Simulation summary

Task: estimate the r2SCAN and r2SCAN+rVV10 result for stannous phosphite (SnHPO3) in Cc, No. 9 (remark: signs depend on the cell's orientation).
Answer: ions' part of the Pockels coefficient (r53) 2.47 pm/V, ions' part of the Pockels coefficient (r33) 3.10 pm/V, ions' part of the Pockels coefficient (r51) 1.96 pm/V, ions' part of the Pockels coefficient (r31) 1.74 pm/V, ions' part of the Pockels coefficient (r11) 2.57 pm/V and ions' part of the Pockels coefficient (r13) 1.35 pm/V

Task: estimate the r2SCAN+SOC result for aluminium oxide (Al2O3) in C2/m, No. 12.
Answer: valence spin splitting 0.00 meV, valence spin splitting coefficient α 0.00 eV Å, conduction spin splitting 0.00 meV and conduction spin splitting coefficient α 0.00 eV Å